Computed values

PBEsol predicts that Rb2ZrF4Cl2 (C2/m) has a Θ_D (elastic) of 185.1 K.
r2SCAN gives PtRuLaGe2 (No. 129) a computed band gap with SOC of 0.00 eV.
EAM (force field) gives Pt4Pd3Co2 (No. 12) a Hill shear modulus of 71.58 GPa, a modulus of elasticity (Hill average) of 196.9 GPa, a Voigt-Reuss-Hill Poisson ratio ν_VRH of 0.376, a longitudinal acoustic velocity (polycrystalline average) of 4.723 km s⁻¹, a transverse wave speed c_T in a polycrystalline solid of 2.109 km s⁻¹ and a Θ_D (elastic) of 294.2 K.
r2SCAN predicts that Co5Ba2Ge4 (No. 12) has a C44 of 48.4 GPa, a C55 of 25.3 GPa, a C66 of 30.2 GPa, a C15 of -5.6 GPa, a C25 of -7.6 GPa and a C35 of 10.5 GPa.
HSE06 predicts that a defect pair of nitrogen substituting for oxygen and nitrogen substituting for oxygen in InGaZnO4 (IGZO) (No. 10) (chemically ordered alloy) (remark: N_O–N_O(+4) can rearrange into a lower defect; N_O–N_O(+4) may not be converged; shallow levels aren't counted) has a max. stable charge state of 4 e.
r2SCAN predicts that Y in place of Co at the interface of CoSi2(001) on Si(001), sevenfold (1.69×10¹⁴ per cm²) (remark: another sort of site lies lower; a lone dopant may differ; an idealized interface; this method failed its lab check) has a Schottky barrier height for electrons, φ_Bn of 0.14 eV and a Φ_Bp of 0.63 eV.
r2SCAN gives Sc3Ir2Ga4 (C2/m) a closest atom–atom distance of 2.511 Å.
r2SCAN predicts that Ni3Rh2 (I4/mmm) has a volume-normalized absorption cross section of a small nanosphere in water (400–700 nm) of 10 μm²/μm³ and a volume-normalized absorption cross section of a small nanosphere in water (700–1350 nm) of 2.7 μm²/μm³.